crystal	space group	method	stiffness coefficient c11 [GPa]	stiffness coefficient c12 [GPa]	stiffness coefficient c13 [GPa]	stiffness coefficient c22 [GPa]	stiffness coefficient c23 [GPa]	stiffness coefficient c33 [GPa]
Cr₂CoRu	Immm	r2SCAN	232	137	122	288	62.6	306
MgMoO₄·H₂O	P1̄	r2SCAN	92.0	40.7	16.3	122	36.9	104